Calculated properties

DFT (PBEsol) gives ScGaAl2N4 [No. 8] a lowest zone-center optical phonon frequency (negative if imaginary) of 171.7 cm^-1, an average ε∞ of 5.578, an αV/3 (300 K) of 3.246 ppm/°C, a thermodynamic Grüneisen parameter γth at 300 K of 0.716, a heat capacity at constant pressure (300 K) of 136.16 J/(mol K) and a standard entropy at 298.15 K of 111.44 J/(mol K).
PET-OMAD-S (machine-learned potential) predicts that GaAl3Sb3As [No. 6] has a lowest zone-center optical phonon frequency (negative if imaginary) of 47.47 cm^-1, an αV/3 (300 K) of 4.449 ppm/°C, a thermodynamic Grüneisen parameter γth at 300 K of 0.509, a heat capacity at constant pressure (300 K) of 183.76 J/(mol K) and a standard entropy at 298.15 K of 264.64 J/(mol K).
DFT (r2SCAN) gives SiO2 [C2221] (at 6 GPa) a lowest zone-center optical phonon frequency (negative if imaginary) of 56.60 cm^-1, a heat capacity at constant pressure (300 K) of 43.32 J/(mol K) and a standard entropy at 298.15 K of 41.25 J/(mol K). As measured, SiO2 (amorphous) at ambient pressure has a heat capacity of 44.4 J/(mol K). As measured, SiO2 (cristobalite) at ambient pressure has a standard entropy of 42.63 J/(mol K) (298 K).
DFT (r2SCAN) predicts that MgYPdAu [No. 216] has a lowest zone-center optical phonon frequency (negative if imaginary) of 64.06 cm^-1, an αV/3 (300 K) of 17.14 ppm/°C, a thermodynamic Grüneisen parameter γth at 300 K of 2.358, a heat capacity at constant pressure (300 K) of 101.36 J/(mol K) and a standard entropy at 298.15 K of 177.32 J/(mol K).